Simulation summary

formula  method  remark  result
KMgF3 (110) with an Ir (111) overlayer  r²SCAN+rVV10 with HSE06 band edges  -  Schottky barrier height for electrons 4.10 eV
Im-3m Nb(110) on P2/c ZnWO4(010)  r²SCAN+rVV10 with HSE06 band edges  this method failed a lab check: a barrier's change between two metals on one substrate  Schottky barrier height for electrons 0.349 eV; Schottky barrier height for holes 4.00 eV
CuAu3 (100)/rhombohedral CuAlO2 (01-12) Schottky contact  r²SCAN+rVV10 with HSE06 band edges  this method failed a lab check: a barrier's change between two metals on one substrate  Schottky barrier height for electrons 1.61 eV; Schottky barrier height for holes 1.88 eV
OsO2–Si (110) interface  r²SCAN with HSE06 band edges  this method failed its lab check  Schottky barrier height for electrons 0.23 eV; Schottky barrier height for holes 0.88 eV